Q: What does PET-OMAD-S (machine-learned potential) give for hexagonal KPSn (space group P63/mmc)?
A: The elastic constant C11 is 45.73 GPa, the elastic constant C12 is 61.50 GPa, the elastic constant C13 is 6.75 GPa, the elastic constant C33 is 27.51 GPa and the elastic constant C44 is 9.82 GPa.

Task: estimate the PBEsol, for the best-conducting or the mean polarisation result for cubic AlGaPt (space group F-43m) (wavelength: 633, thickness: 10) (remark: above a zero of ε1 at 2.75 eV that is too damped to count).
Answer: lowest plasmon energy ħω_p (highest-conductivity or averaged polarization) 16.15 eV

Task: estimate the r2SCAN+rVV10 result for orthorhombic BrHf2O6Ta (space group Cmcm).
Answer: ρ 7.67 g/cm3, formation energy with respect to competing phases 94 meV atom⁻¹ and atomisation energy per atom 7.26 eV/atom

Task: estimate the DFT-r2SCAN result for IrGaAl (space group F-43m).
Answer: average volume per atom 16.8 Å3/atom